Simulation summary

crystal; space group; theory; result
Cd3TeSe2; Fdd2; r²SCAN+rVV10; "mean phonon frequency ⟨ω⟩ for Cd atoms 98 cm^-1; mean phonon frequency ⟨ω⟩ for Te atoms 110 cm^-1; mean phonon frequency ⟨ω⟩ for Se atoms 146 cm^-1"
Mg2Cd2TeSe3; C2; r²SCAN+rVV10; "mean phonon frequency ⟨ω⟩ for Mg atoms 245 cm^-1; mean phonon frequency ⟨ω⟩ for Cd atoms 98 cm^-1; mean phonon frequency ⟨ω⟩ for Te atoms 105 cm^-1; mean phonon frequency ⟨ω⟩ for Se atoms 139 cm^-1"
Ga2Pd2La; P4/nmm; r2SCAN; "mean phonon frequency ⟨ω⟩ for La atoms 85 cm^-1; mean phonon frequency ⟨ω⟩ for Pd atoms 112 cm^-1; mean phonon frequency ⟨ω⟩ for Ga atoms 150 cm^-1"
TiFeIrGa; F-43m; r2SCAN; "mean phonon frequency ⟨ω⟩ for Ti atoms 268 cm^-1; mean phonon frequency ⟨ω⟩ for Fe atoms 219 cm^-1; mean phonon frequency ⟨ω⟩ for Ir atoms 142 cm^-1; mean phonon frequency ⟨ω⟩ for Ga atoms 196 cm^-1"
Bi3In5; I4/mcm; r²SCAN+rVV10; "mean phonon frequency ⟨ω⟩ for In atoms 64 cm^-1; mean phonon frequency ⟨ω⟩ for Bi atoms 52 cm^-1"
SrO3; Aea2; r2SCAN; "mean phonon frequency ⟨ω⟩ for Sr atoms 136 cm^-1; mean phonon frequency ⟨ω⟩ for O atoms 394 cm^-1"
BiLa3O7; Cmcm; r2SCAN; "mean phonon frequency ⟨ω⟩ for La atoms 129 cm^-1; mean phonon frequency ⟨ω⟩ for Bi atoms 162 cm^-1; mean phonon frequency ⟨ω⟩ for O atoms 354 cm^-1"
Bi2MgYbK2; P-4m2; r²SCAN+rVV10; "arithmetic mean of the phonon frequencies 98 cm^-1; equivalent Debye temperature for the first phonon frequency moment 189 K; width of the largest phonon bandgap 33 cm^-1; zero-point vibrational energy 18.3 meV/atom; specific heat at constant volume at 298 K 0.211 J g⁻¹ K⁻¹"
Ba7ScB6O18; R-3; r2SCAN; "mean phonon frequency ⟨ω⟩ for Ba atoms 91 cm^-1; mean phonon frequency ⟨ω⟩ for Sc atoms 256 cm^-1; mean phonon frequency ⟨ω⟩ for B atoms 854 cm^-1; mean phonon frequency ⟨ω⟩ for O atoms 423 cm^-1"
Ta2S; Pbcm; r2SCAN; "mean phonon frequency ⟨ω⟩ for Ta atoms 139 cm^-1; mean phonon frequency ⟨ω⟩ for S atoms 304 cm^-1"
IrInSc2O8; Cmmm; r2SCAN; "arithmetic mean of the phonon frequencies 359 cm^-1; equivalent Debye temperature for the first phonon frequency moment 688 K; width of the largest phonon bandgap 0 cm^-1; zero-point vibrational energy 66.7 meV/atom; specific heat at constant volume at 298 K 0.436 J g⁻¹ K⁻¹"
Fe2CaP2; I4/mmm; r2SCAN; "mean phonon frequency ⟨ω⟩ for Ca atoms 153 cm^-1; mean phonon frequency ⟨ω⟩ for Fe atoms 222 cm^-1; mean phonon frequency ⟨ω⟩ for P atoms 280 cm^-1"